According to DFT-r2SCAN, Au4Zn5Al (C2/m) has a mean Bader charge (Au) of -0.98 e, a mean Bader charge (Zn) of 0.44 e and a mean Bader charge (Al) of 1.73 e. According to DFT-r2SCAN, C₅H₆AgNO₃ (P2₁, no. 4) has a r2SCAN gap without the coupling of 3.62 eV.